## strontium gallium niobium oxide (Sr3GaNbO7) (I4mm)
GGA-PBEsol results
unit cell volume: 321.0 Å³
number of formula units Z: 2

## intermetallic Ti12PdAl3 (P4/mmm)
r²SCAN results
unit cell volume: 263.8 Å³
number of atoms in the cell: 16

## barium tungsten nitride (Ba2W2N5) (C2/m)
HSE results
unit cell volume (Z = 2): 302.0 Å³

## Cs2ZnGe3S8 (P2_1/c)
rVV10 results
remark: it relaxed far from the starting structure
unit cell volume: 1536 Å³
number of formula units Z: 4

## indium gallium aluminum oxide (InGa2AlO6) (R3)
GGA-PBEsol results
unit cell volume (hexagonal axes): 304.4 Å³
number of atoms in the cell: 30
volume per atom: 10.15 Å³

## intermetallic W2Ru2Cu3Ni (Fmmm)
GGA-PBEsol results
unit cell volume (32 atoms): 411.2 Å³

## lanthanum platinum aluminum silicide (LaPtAlSi2) (I4mm)
SCAN+rVV10 results
unit cell volume: 186.1 Å³
number of atoms in the cell: 10

## yttrium nickel silicide (Y2Ni2Si3) (Cmcm)
r²SCAN results
unit cell volume: 460.6 Å³
number of formula units Z: 4

## TiW3 (Immm)
r²SCAN results
unit cell volume: 127.2 Å³
number of formula units Z: 2
volume per atom: 15.90 Å³

## intermetallic YNi2Zn4 (I4/mmm)
GGA-PBEsol results
unit cell volume: 199.0 Å³
number of formula units Z: 2

## calcium zinc phosphide (CaZn2P2) (P-3m1)
PET-OMat-S (machine-learned potential) results
unit cell volume (Z = 1): 96.99 Å³
volume per atom: 19.40 Å³

## intermetallic Fe3Ni2 (P4/mmm)
EAM (force field) results
unit cell volume (Z = 2): 114.3 Å³
volume per atom: 11.43 Å³